Calculated properties

With r²SCAN, with a whole hole, we obtain for trigonal potassium nickel(IV) periodate (KNiIO6) (P312, no. 149) a cross-section at the first peak of the O K edge with a whole hole of 0.886 Mb, a first peak of the O K edge with a whole hole of 529.76 eV, a first inflection of the O K edge with a whole hole of 529.3 eV and a tallest peak of the O K edge with a whole hole of 530.9 eV.